BaBi2S4 in Cmcm, (130) surface, ending in BaS over 2 S, from the bulk band edges by hybrid DFT (HSE06) => surface electron affinity 3.38 eV
FeLa₂C₄ in No. 72 by DFT (r2SCAN) => V_zz(La) -2.98 ×10²¹ V/m², asymmetry parameter of the electric field gradient at La 0.12, La quadrupolar coupling constant C_Q (absolute value) 14.8 MHz, maximum lanthanum nuclear quadrupole resonance (NQR) frequency 3.18 MHz, V_zz(Fe) -3.46 ×10²¹ V/m², asymmetry parameter of the electric field gradient at Fe 0.10
InCd₃CuS₅ in No. 1 by DFT (r2SCAN) => net magnetization 0.00 μ_B/atom
Ti2NbPt in P42/mmc by DFT (r2SCAN) => Nb quadrupolar coupling constant C_Q (absolute value) 96.6 MHz, maximum niobium nuclear quadrupole resonance (NQR) frequency 16.1 MHz
Ti₂HfN₃ in No. 12, +1% isotropic strain within the (010) plane by DFT (LDA) => mean atomic volume 10.1 Å³/atom
GaInCu₂Se₄ in No. 82 by hybrid DFT (HSE06) => computed band gap E_g 1.08 eV
RbInBr2 in Pnma by HSE06+D3 => mean atomic volume 35.8 Å³/atom
RbZnInAs2 in C2/m by r2SCAN+rVV10 => Zn quadrupolar coupling constant C_Q (absolute value) 11.8 MHz, maximum zinc nuclear quadrupole resonance (NQR) frequency 3.37 MHz, V_zz(In) 15.2 ×10²¹ V/m², asymmetry parameter of the electric field gradient at In 0.11, In quadrupolar coupling constant C_Q (absolute value) 284 MHz, maximum indium nuclear quadrupole resonance (NQR) frequency 47.2 MHz
Ruddlesden–Popper Ti₂Sr₃O₇, La on the Sr site, 4e site at (0, 0, 0.18), most favorable growth conditions for the defect by r2SCAN with HSE06 band edges (remark: Its formation energy is below zero at every Fermi level, so either the crystal takes up this defect in bulk, or a competing phase that would limit it isn't listed) => formation energy at the VBM for charge state +1 -3.65 eV, formation energy at the VBM for charge state 0 -0.21 eV
ZnSr₂N₂ in No. 139 by r2SCAN + SOC (remark: The undoped crystal's own electrons and holes change the coefficient by 10 μV/K or more up to 10¹⁸ per cm³ at 900 K, and the second set's often at heavier doping and lower temperature too. Those values hang on the gap, and on giving electrons and holes the same relaxation time. r2SCAN usually makes a gap too narrow. HSE06 gives these bands a gap of 1.64 eV) => S_a (undoped, 600 K) 170 uV/K, S_a (undoped, 900 K) 216 uV/K, intrinsic S_cc(600 K) -1119 uV/K, intrinsic S_cc(900 K) -854 uV/K
Ni₂YbB₂C in No. 139, (100) surface plane, 6.9-Å-thick slab by hybrid DFT (HSE06) => computed band gap E_g 0.00 eV [experiment: bulk Ni2YbB2C (I4/mmm): band gap = 0 eV (a metal, no gap)]
V₅Si₄ in No. 92, (210) surface plane by DFT-PBEsol => γ_surf 2.20 J/m2